1. ordered Cs$_{1.5}$K$_{0.5}$S [P-4m2, No. 115]: PBEsol (remark: without LO-TO splitting) highest zone-center phonon 177 cm⁻¹
2. CCoGaMo [P6$_{3}$mc, No. 186]: PBEsol (remark: without LO-TO splitting) highest zone-center phonon 655 cm⁻¹
3. Sc2AuCu [Fm-3m]: HSE06 (remark: without LO-TO splitting) highest zone-center phonon 236 cm⁻¹
4. HfNiP [P-6m2, No. 187], -1.2% equibiaxial strain in (0001): PBEsol (remark: without LO-TO splitting) highest zone-center phonon 473 cm⁻¹